First-principles data

LaMnInSe3 (space group No. 62) was studied in r²SCAN+rVV10, where its computed band gap Eg equals 1.4 eV.
Within r²SCAN, calcium acid pyrophosphate (space group No. 15) is found to have a ∂Eg/∂p of 71.7 meV/GPa, a computed band-gap deformation potential dE_g/d ln V of -3.39 eV, a computed change in the smallest direct energy gap per unit volumetric strain of -3.19 eV and a bulk modulus of 47.3 GPa.
Within r²SCAN, Sr2LaO3 (space group P-3m1) is found to have a calculated density of 5.85 g/cm3, a decomposition energy (negative if stable) of 22 meV per atom, a cohesive energy per atom of 5.67 eV per atom and a total density of states (TDOS) at EF of 0.17 per eV per atom.
CsLiMgS2 (space group No. 119) was studied in LDA, where its computed lowest direct band-gap energy E_dir equals 3.307 eV.
Cm2AsSe (space group No. 166) was studied in r²SCAN+rVV10, where its volume per atom equals 25 Å3/atom.
Within r²SCAN, Cu5Au7 (space group No. 12) is found to have an unscreened plasma frequency of 7.22 eV, an rms band velocity at the Fermi level of 10.6 ×10⁵ m/s, a product of resistivity and mean free path of 10.3 ×10⁻¹⁶ Ω m², a lowest plasma frequency ωp of 7.00 eV, a maximum plasma frequency of 7.38 eV and a ρ0λ along the best axis of 9.43 ×10⁻¹⁶ Ω m².
Within HSE06 with spin–orbit coupling, Ca3P4 (space group No. 43) is found to have a Seebeck coefficient Sb of the undoped material at 900 K of -678 uV/K and a c-axis Seebeck coefficient αc (undoped, T = 900 K) of -384 uV/K.
Within r²SCAN+rVV10, KNiAs (space group No. 12) is found to have an average Bader volume of K of 22.1 Å3, an average Bader volume of Ni of 17.9 Å3 and an average Bader volume of As of 33.4 Å3.
Within r²SCAN, ordered BeTe0.6Se0.4 (space group No. 119) is found to have a maximum squared thickness-shear coupling factor of 1.8 %, a largest effective transverse piezoelectric coefficient of a clamped film of 0.28 C/m² and a (e31,f²/ε)_max of 1.1 GPa.
CaMgAg4 (space group No. 12) was studied in r²SCAN, where its average Bader volume of Ca equals 13.5 Å3, its average Bader volume of Mg equals 6.6 Å3 and its average Bader volume of Ag equals 24.9 Å3.
Within r²SCAN, double perovskite LiBa2IO6 is found to have a minimum I–O interatomic distance of 1.89 Å, a minimum Li–O interatomic distance of 2.21 Å and a minimum Ba–O interatomic distance of 2.90 Å.
Within r²SCAN, Sr2Ca6Pt (space group No. 225) is found to have a bulk modulus B0 of 18 GPa.
Within r²SCAN+D3(BJ), ScInTe3 (space group No. 36) is found to have an electron effective mass of 0.48 m_0.
Within r²SCAN+D3(BJ), InGaPBi (space group P3m1) is found to have a volume per atom of 28 Å3/atom.
Within r²SCAN, samarium aluminate (space group No. 62) (at a temperature of 300 K) is found to have a median free path of the heat carriers of 58 nm, a median vg of heat-carrying phonons of 3.4 km s⁻¹ and a median phonon lifetime (heat-carrying modes) of 18 ps.
A dilute Fe impurity in Ta24W7Fe (space group No. 69) was studied in r²SCAN, where its solution energy E_sol of the solute equals 0.34 eV, its dopant solution enthalpy ΔH_sol at the solid solubility limit equals 0.53 eV, its impurity relaxation volume Ω_rel equals -4.7 Å3 and its dopant–vacancy binding energy equals 0.37 eV.
Within r²SCAN+rVV10, Zr5Te8 (space group C2/m) is found to have a minimum Zr–Te interatomic distance of 2.86 Å.
Ba2GaTaO6 (space group No. 123) was studied in vdW-DF-cx (remark: doubtful: it includes the strain energy of another functional's geometry), where its enthalpy of formation equals -3.0 eV per atom.
Within r²SCAN+rVV10, C10H8Cl2HgN2S2 (space group C2/c) is found to have an E_hull of 288 meV per atom, a cohesive energy per atom of 4.67 eV per atom, a calculated density of 2.40 g/cm3 and a SOC-corrected formation energy of -0.070 eV per atom.
Y4BiSe3 (space group Cmmm) was studied in r²SCAN+rVV10, where its elastic constant C11 equals 132 GPa, its elastic constant C12 equals 21.7 GPa, its elastic constant C13 equals 81.3 GPa, its elastic constant C22 equals 195 GPa, its elastic constant C23 equals 20.8 GPa and its elastic constant C33 equals 130 GPa.
Within SevenNet-0 (machine-learned potential), BeMn3Te4 (space group P-4m2) (remark: not the ground state) is found to have a lowest zone-center optical phonon frequency (negative if imaginary) of 37.36 cm^-1.
Within r²SCAN with HSE06 band edges, an oxygen-site vacancy in YBO2Se (space group No. 36) (Wyckoff 4a (0, 0.03, 0.08), at the chemical potential limit that most favors the defect) is found to have a formation energy (EF = Eg/2) of 1.40 eV.
Within r²SCAN+rVV10, C17H17ClN2O (space group No. 2) is found to have a magnitude of e²qQ/h at the Cl site of 68.8 MHz and a Cl NQR frequency ν_NQR (highest line) of 34.5 MHz.
Within r²SCAN with HSE06 band edges, an Ag3Ni electrode on a-HfO2 (remark: a learned potential made the glass; doubtful) is found to have a hole injection barrier of 3.73 eV.